Ca1 Ni1 O5 V1 (space group C2/c, No. 15) was studied in r²SCAN+U, where its total magnetic moment equals 0.00 μB per formula unit.
Within PBEsol+SOC, magnetite (Fe3O4) (remark: doubtful: the run may have ended in a false, metastable or unconverged electronic or spin state) is found to have a magnetic moment of 12.80 μB per formula unit.
Within HSE06, Nb3CoC4 (space group Pm-3m) (remark: another spin order may be lower) is found to have a total magnetic moment of 0.95 μB per formula unit.
Within r²SCAN+rVV10, Ca1 O6 Pt3 (space group Cmmm, No. 65) is found to have a total magnetic moment per formula unit of 0.00 μB.
Within r²SCAN+rVV10, Be1 Mg1 Te2 (space group Pmc21, No. 26) is found to have a net magnetic moment of 0.00 μB per formula unit.
Ge2 Pt2 U1 (space group P4/nmm, No. 129) was studied in r²SCAN (remark: other calculations of this phase find no net moment), where its total magnetic moment equals 2.47 μB per formula unit.
Within r²SCAN, MgRuPdSb (space group P4/nmm) is found to have a net magnetic moment of 0.00 μB/formula unit.
Al5 C3 N1 (space group P63mc, No. 186) was studied in r²SCAN, where its magnetic moment per formula unit equals 0.00 μB.
As1 Ba1 O6 Rh1 (space group P312, No. 149) was studied in PBEsol (remark: other calculations of this phase find no net moment), where its total spin moment equals 2.00 μB/formula unit.
Within r²SCAN, Cu4 Pd1 Zn2 (space group I4/mmm, No. 139) is found to have a net moment per formula unit of 0.00 μB.
Within r²SCAN, BaFeSi2O6 (space group I4/mmm) is found to have a magnetic moment of 0.00 μB/formula unit.
Within HSE06, Ag3AsO4 (space group P-43n) is found to have a magnetic moment of 0.00 μB per formula unit.
Sr3O2Cl2 (space group R-3m) was studied in r²SCAN+rVV10, where its magnetic moment equals 0.00 μB per formula unit.
Dy-124 (Ba2DyCu4O8) was studied in r²SCAN (remark: 4f moments left out), where its net moment per formula unit equals 0.00 μB.
Within r²SCAN, Mg1 O8 Rb2 W2 (space group C2/m, No. 12) is found to have a total magnetic moment of 0.00 μB per formula unit.
Within PBE, Bi1 O6 Sc2 Ti1 (space group R3, No. 146) (remark: another spin order may be lower) is found to have a total magnetic moment per formula unit of 0.97 μB.
Cu2MnAl Heusler alloy was studied in r²SCAN, where its total magnetic moment equals 3.8 μB per formula unit.
Within r²SCAN, Mo1 Ti3 V1 (space group R3m, No. 160) is found to have a magnetic moment of 0.00 μB/formula unit.
PbFeMoO5 (space group P-1) was studied in r²SCAN (remark: another spin order may be lower), where its net magnetic moment equals 4.0 μB/formula unit.
F8 Mn1 Na2 Ti1 (space group I-4, No. 82) was studied in r²SCAN (remark: another spin order may be lower), where its total spin moment per formula unit equals 5.00 μB.
AlCrV2O8 (space group C2/m) was studied in r²SCAN+U, where its magnetic moment equals 0.00 μB/formula unit.
Within MS-B86bl, Cd1 Mn4 Nb1 (space group F-43m, No. 216) (remark: another spin order may be lower) is found to have a magnetic moment of 3.34 μB/formula unit.
Hf2 Te6 V1 (space group C2/m, No. 12) was studied in rev-vdW-DF2 (remark: other calculations of this phase find no net moment), where its total spin moment equals 1.55 μB per formula unit.
Within r²SCAN, MnAgAuAl (space group F-43m) is found to have a magnetic moment of 4.13 μB per formula unit.